First-principles data

According to r²SCAN, Sn2Ti6O [I4/mmm, no. 139] has a theoretical band gap with spin-orbit coupling of 0.00 eV.
According to r²SCAN+rVV10, AgBaAs [P-6m2, no. 187] has a shear modulus of 33.2 GPa, a Young's modulus of 82.5 GPa, a Poisson ratio of 0.24, a density of 6.48 g/cm³, a hydrostatic bulk modulus of 51.8 GPa and a universal anisotropy index of 0.24.
According to r²SCAN, AcAg2Cs3F9 [P-3m1, no. 164] has a states at the Fermi level of 0.22 per eV per atom.
According to r²SCAN+U, V4NaO10 [P-1, no. 2] has an energy above hull of 15 meV/atom and a density of 3.29 g/cm³.
At the r²SCAN level, Ga4PtCa [Cmcm, no. 63] shows a states at the Fermi level of 0.28 per eV per atom.
According to r²SCAN, Fe6ScGe4 [R-3m, no. 166] has a mean phonon frequency (Sc) of 213 cm-1, a mean phonon frequency (Fe) of 198 cm-1 and a mean phonon frequency (Ge) of 175 cm-1.
According to r²SCAN, Co4NiPt3 [Cm] (remark: doubtful: it includes the strain energy of another functional's geometry) has a formation energy of -0.08 eV per atom.
According to r²SCAN, Pd4Nb5Si4 [I4/m, no. 87] has a plasma frequency of 2.69 eV, a rms Fermi velocity of 2.42 ×10⁵ m/s, a resistivity times mean free path of 18.1 ×10⁻¹⁶ Ω m², a lowest plasma frequency of 2.58 eV, a highest plasma frequency of 2.90 eV and a resistivity times mean free path along best axis of 15.7 ×10⁻¹⁶ Ω m².
At the r²SCAN+rVV10 level, C8H12N2S4 [P2_1/c, no. 14] shows an electrons per atom (filled shells, S 3p) of 3.9 and a band centre from the valence band top (filled shells, S 3p) of -2.72 eV.
At the r²SCAN level, AlRuCrHf [F-43m, no. 216] shows a sizes of spin moments (with spin-orbit coupling, Cr) of 3.05 μB and a net spin moment (with spin-orbit coupling) of 3.00 μB per formula unit.
According to r²SCAN, PtPdGe2 [Pmn2_1, no. 31] has an electrons per atom (filled shells, Ge 4p) of 2.6 and a band centre from the Fermi level (filled shells, Ge 4p) of -4.33 eV.
At the r²SCAN level, ilmenite potassium metaantimonate (at 600 K) shows a cubic forces at classical thermal displacements percent of harmonic of 19, a four phonon percent of heat carrying phonons scattering of 10 and a tunnelling percent of conductivity of 11.
According to r²SCAN+rVV10, Ta3PoI7 [P3m1, no. 156] has an energy above hull of 3 meV/atom, a cohesive energy of 3.92 eV/atom, a density of 7.59 g/cm³ and a formation energy with spin-orbit coupling of -0.469 eV/atom.
At the r²SCAN level, PbCuAs2O7 [P21/c] shows an energy above hull of 0.0 meV/atom, a cohesive energy of 4.23 eV/atom, a density of 5.77 g/cm³ and a formation energy with spin-orbit coupling of -1.256 eV/atom.
At the r²SCAN level, Ga3Pd [Cmcm, no. 63] shows a mean Bader charge (Pd) of -0.90 e and a mean Bader charge (Ga) of 0.30 e.
At the r²SCAN + spin-orbit coupling level, electron carriers in SrBa5S6 [C2/m, no. 12] shows a Seebeck coefficient at 900 K (doping 1e+18 per cm³) of -643 μV/K, a Seebeck coefficient at 900 K (doping 1e+19 per cm³) of -445 μV/K, a Seebeck coefficient at 900 K (doping 1e+20 per cm³) of -251 μV/K and a Seebeck coefficient at 900 K (doping 1e+21 per cm³) of -88 μV/K.